Computed values

According to r2SCAN meta-GGA, SrBiF7 (space group P21/m) has a modulus of rigidity (G) of 26.7 GPa, an elastic modulus (E) of 68.4 GPa, a lateral contraction ratio ν of 0.28, a mass per unit volume of 5.77 g/cm3, an inverse volume compressibility of 51.4 GPa and a universal anisotropy of 0.38.

At the r2SCAN meta-GGA level, tetragonal Pd5Au2Bi intermetallic (space group I4/mmm, tetragonal) shows a principal component of the electric field gradient at the bismuth site of -9.94 ×10²¹ V/m², a η of the EFG at Bi of 0.00, a magnitude of C_Q(Bi) of 101 MHz and a highest nuclear quadrupole resonance frequency of bismuth of 16.9 MHz.